Computed values

| compound | space group | functional | result |
|---|---|---|---|
| RbNbMoO$_{6}$ | Cm, No. 8 | DFT-r2SCAN | unit-cell volume 275.6 Å³; number of atoms in the cell 18 |
| C$_{13}$H$_{13}$N$_{5}$O | P$\bar{1}$, No. 2 | r2SCAN+rVV10 | unit-cell volume (64 atoms) 552.3 Å³; volume per atom 8.630 Å³ |
| Be$_{2}$BPS$_{6}$ | C2, No. 5 | HSEsol | unit-cell volume (Z = 2) 325.6 Å³ |
| BeZn$_{3}$O$_{4}$ | P3m1, No. 156 | DFT-PBEsol | unit-cell volume 84.89 Å³; number of atoms in the cell 8 |
| In$_{2}$AlAs$_{2}$Sb | Imm2, No. 44 | DFT-PBE | unit-cell volume (Z = 2) 356.2 Å³ |
| BMg2Ni5Zn | I4/mmm, no. 139 | DFT-r2SCAN | unit-cell volume 417.6 Å³; number of atoms in the cell 36 |
| BaFe$_{2}$HfO$_{6}$ | R3, No. 146 | DFT-PBEsol | unit-cell volume (hexagonal axes, 30 atoms) 359.7 Å³ |
| Rb$_{2}$BaCd$_{2}$SeS$_{3}$ | Cm, No. 8 | PET-MAD-S 1.6 (machine-learned potential) | unit-cell volume 584.4 Å³; number of formula units Z 2 |
| In$_{2}$SnTe$_{3}$ | I4/mmm, No. 139 | r2SCAN+rVV10 | unit-cell volume (12 atoms) 366.7 Å³; volume per atom 30.56 Å³ |
| Hg$_{2}$SnGeAs$_{4}$ | I$\bar{4}$, No. 82 | DFT-PBEsol | unit-cell volume 425.6 Å³; number of formula units Z 2 |
| Ni7Cd2B7 | Pmmn | DFT-r2SCAN | unit-cell volume 609.3 Å³; number of atoms in the cell 64; volume per atom 9.520 Å³ |
| Nb$_{3}$Be$_{3}$B | Cmcm, No. 63 | DFT-r2SCAN | unit-cell volume 334.3 Å³; number of formula units Z 4 |